InTaI6 in C2/m
functional: r2SCAN+rVV10
mean Bader basin volume (In): 26.0 Å³
mean Bader basin volume (Ta): 14.7 Å³
mean Bader basin volume (I): 46.1 Å³

monoclinic AlPSe in P2₁/m, no. 11
functional: r2SCAN+rVV10
mean Bader basin volume (Al): 6.2 Å³
mean Bader basin volume (P): 30.7 Å³
mean Bader basin volume (Se): 37.1 Å³

orthorhombic BaAl₄Se₇ in Pmn2₁, no. 31
functional: r2SCAN+rVV10
mean Bader basin volume (Ba): 30.2 Å³
mean Bader basin volume (Al): 6.1 Å³
mean Bader basin volume (Se): 36.7 Å³

trigonal Tl₃HoAs₂O₆ in P3̄m1, no. 164
functional: r²SCAN
mean Bader basin volume (Tl): 28.2 Å³
mean Bader basin volume (Ho): 12.8 Å³
mean Bader basin volume (As): 19.0 Å³
mean Bader basin volume (O): 14.1 Å³

orthorhombic MgCdCo₂F₈ in Cmmm, no. 65
functional: r2SCAN+U
mean Bader basin volume (Mg): 4.5 Å³
mean Bader basin volume (Cd): 14.1 Å³
mean Bader basin volume (Co): 9.5 Å³
mean Bader basin volume (F): 13.8 Å³

monoclinic FeSbSe in P2₁/c, no. 14
functional: r²SCAN
mean Bader basin volume (Fe): 11.5 Å³
mean Bader basin volume (Sb): 22.0 Å³
mean Bader basin volume (Se): 20.5 Å³

monoclinic Pd₂PtCu₂Au₂ in C2/m, no. 12
functional: r²SCAN
mean Bader basin volume (Pd): 14.8 Å³
mean Bader basin volume (Pt): 17.2 Å³
mean Bader basin volume (Cu): 11.1 Å³
mean Bader basin volume (Au): 17.4 Å³

tetragonal PtAuAl₄ in P4/mmm, no. 123
functional: r²SCAN
mean Bader basin volume (Pt): 39.0 Å³
mean Bader basin volume (Au): 37.2 Å³
mean Bader basin volume (Al): 7.4 Å³

monoclinic LiSbBr₆ in C2/m, no. 12
functional: r2SCAN+rVV10
mean Bader basin volume (Li): 3.9 Å³
mean Bader basin volume (Sb): 15.0 Å³
mean Bader basin volume (Br): 38.7 Å³

orthorhombic BaZnTe₂O₇ in Ama2, no. 40
functional: r²SCAN
mean Bader basin volume (Ba): 24.1 Å³
mean Bader basin volume (Zn): 9.9 Å³
mean Bader basin volume (Te): 13.0 Å³
mean Bader basin volume (O): 13.8 Å³

trigonal SrPt₆B₄ in P3̄m1, no. 164
functional: r²SCAN
mean Bader basin volume (Sr): 19.6 Å³
mean Bader basin volume (Pt): 21.0 Å³
mean Bader basin volume (B): 6.8 Å³

orthorhombic Rh₆Zn₅Si in Immm, no. 71
functional: r²SCAN
mean Bader basin volume (Rh): 15.9 Å³
mean Bader basin volume (Zn): 10.3 Å³
mean Bader basin volume (Si): 9.9 Å³

monoclinic AgPdBr₅ in C2/c, no. 15
functional: r2SCAN+rVV10
mean Bader basin volume (Ag): 19.1 Å³
mean Bader basin volume (Pd): 15.3 Å³
mean Bader basin volume (Br): 30.8 Å³

K3Pu2O7 in Cmc21
functional: r2SCAN+U
mean Bader basin volume (K): 19.4 Å³
mean Bader basin volume (Pu): 14.2 Å³
mean Bader basin volume (O): 15.8 Å³

orthorhombic CaCo₅As₃ in Cmcm, no. 63
functional: r²SCAN
mean Bader basin volume (Ca): 13.6 Å³
mean Bader basin volume (Co): 12.1 Å³
mean Bader basin volume (As): 18.2 Å³

triclinic C₁₅H₉BrClF₄IO₃ in P1̄, no. 2
functional: r2SCAN+rVV10
mean Bader basin volume (C): 9.6 Å³
mean Bader basin volume (H): 6.0 Å³
mean Bader basin volume (O): 16.0 Å³
mean Bader basin volume (I): 30.7 Å³
mean Bader basin volume (Br): 37.1 Å³
mean Bader basin volume (Cl): 32.6 Å³

Mo15S19 in P63/m
functional: r²SCAN
mean Bader basin volume (Mo): 13.4 Å³
mean Bader basin volume (S): 25.0 Å³

RbLiMn2Cl6 in C2/c
functional: r2SCAN+U+rVV10
mean Bader basin volume (Rb): 26.5 Å³
mean Bader basin volume (Li): 3.6 Å³
mean Bader basin volume (Mn): 14.5 Å³
mean Bader basin volume (Cl): 35.6 Å³

tetragonal Pd₇ZnP₂Te₂ in I4/mmm, no. 139
functional: r²SCAN
mean Bader basin volume (Pd): 17.2 Å³
mean Bader basin volume (Zn): 11.7 Å³
mean Bader basin volume (P): 16.3 Å³
mean Bader basin volume (Te): 26.1 Å³

trigonal BaRuVO₆ in P312, no. 149
functional: r²SCAN
mean Bader basin volume (Ba): 25.4 Å³
mean Bader basin volume (Ru): 10.0 Å³
mean Bader basin volume (V): 6.3 Å³
mean Bader basin volume (O): 14.6 Å³

ZrMoC2 in R-3m
functional: r²SCAN
mean Bader basin volume (Zr): 10.9 Å³
mean Bader basin volume (Mo): 11.6 Å³
mean Bader basin volume (C): 11.8 Å³

monoclinic Sr₃Rh₂Sb₄ in C2/m, no. 12
functional: r2SCAN+rVV10
mean Bader basin volume (Sr): 19.8 Å³
mean Bader basin volume (Rh): 22.4 Å³
mean Bader basin volume (Sb): 34.2 Å³

LiLaPH in P4/nmm
functional: r²SCAN
mean Bader basin volume (Li): 3.5 Å³
mean Bader basin volume (La): 21.4 Å³
mean Bader basin volume (P): 33.9 Å³
mean Bader basin volume (H): 8.9 Å³

orthorhombic MgRhCuGa in Pmmm, no. 47
functional: r²SCAN
mean Bader basin volume (Mg): 5.1 Å³
mean Bader basin volume (Rh): 20.8 Å³
mean Bader basin volume (Cu): 15.9 Å³
mean Bader basin volume (Ga): 13.8 Å³

MgZrIr in Pnma
functional: r²SCAN
mean Bader basin volume (Mg): 6.0 Å³
mean Bader basin volume (Zr): 14.6 Å³
mean Bader basin volume (Ir): 33.7 Å³

cubic V₃Si
functional: r²SCAN
mean Bader basin volume (V): 11.2 Å³
mean Bader basin volume (Si): 17.6 Å³

tetragonal SrNiBN in P4/nmm, no. 129
functional: r²SCAN
mean Bader basin volume (Sr): 16.3 Å³
mean Bader basin volume (Ni): 13.0 Å³
mean Bader basin volume (B): 6.5 Å³
mean Bader basin volume (N): 16.8 Å³

orthorhombic Rb₂HfS₄ in Pbca, no. 61
functional: r2SCAN+rVV10
mean Bader basin volume (Rb): 27.1 Å³
mean Bader basin volume (Hf): 12.6 Å³
mean Bader basin volume (S): 31.1 Å³

TaV3C2As2 in P3m1
functional: r²SCAN
mean Bader basin volume (Ta): 12.1 Å³
mean Bader basin volume (V): 8.8 Å³
mean Bader basin volume (C): 11.4 Å³
mean Bader basin volume (As): 19.0 Å³

tetragonal BaLaSn in I4/mmm, no. 139
functional: r²SCAN
mean Bader basin volume (Ba): 34.3 Å³
mean Bader basin volume (La): 32.2 Å³
mean Bader basin volume (Sn): 54.8 Å³

orthorhombic Mg₅In₃ in Cmmm, no. 65
functional: r²SCAN
mean Bader basin volume (Mg): 9.3 Å³
mean Bader basin volume (In): 44.5 Å³

Sr2Rh2Zn15 in R-3m
functional: r²SCAN
mean Bader basin volume (Sr): 18.2 Å³
mean Bader basin volume (Rh): 18.7 Å³
mean Bader basin volume (Zn): 15.7 Å³